Simulation summary

[GGA-PBEsol] Ru2Ag (P-6m2): volume of the conventional unit cell = 86.58 Å³, number of atoms in the cell = 6, volume per atom = 14.43 Å³
[GGA-PBEsol] Cd5HgS6 (Pm): cell volume V (12 atoms) = 299.1 Å³
[HSE06 hybrid DFT] Ta2Pt2GaAl (Cmcm): unit cell volume = 372.7 Å³, number of atoms in the cell = 24, volume per atom = 15.53 Å³
[GGA-PBE] BaSrRuTiO6 (I-4m2): unit cell volume = 253.1 Å³, number of atoms in the cell = 20
[GGA-PBEsol] NaBa4Be2Zr2B6O18ICl2 (P42nm): conventional cell volume = 1046 Å³, number of atoms in the cell = 72, volume per atom = 14.53 Å³
[r²SCAN+D4] TaNbW2S8 (Pmm2): conventional cell volume = 228.1 Å³, number of formula units Z = 1
[PET-OMat-S (machine-learned potential)] CaZn2O3 (Pmmn): cell volume V = 143.1 Å³, number of atoms in the cell = 12
[rVV10] Mg2SnZnO4 (Pmm2): unit cell volume = 99.50 Å³, number of atoms in the cell = 8
[BEEF-vdW] InS (C2/m): unit cell volume = 234.0 Å³, number of atoms in the cell = 8
[PET-MAD-S 1.6 (machine-learned potential)] CdLa2 (Cmcm) (remark: doubtful: it relaxed to a cell whose proportions differ from the given one's by over 8%): conventional cell volume = 378.5 Å³, number of atoms in the cell = 12
[DFT-LDA] NiSe (Fm-3m): volume of the conventional unit cell (Z = 4) = 114.4 Å³
[GGA-PBEsol] RbGaBr3 (C2/m): volume of the conventional unit cell = 720.2 Å³, number of atoms in the cell = 20
[r²SCAN+U] BiCr2GeO8 (Cmmm): unit-cell volume = 253.9 Å³, number of formula units Z = 2
[PBE+D3] melilite-type Sr2CdGe2OS6: volume of the conventional unit cell (Z = 2) = 571.4 Å³, volume per atom = 23.81 Å³
[DFT-LDA] Hg3Zn3Se4Te2 (P3m1): unit cell volume = 323.8 Å³, number of atoms in the cell = 12
[r2SCAN meta-GGA] Pd2AuAgSn (P3m1): unit cell volume = 94.50 Å³, number of atoms in the cell = 5, volume per atom = 18.90 Å³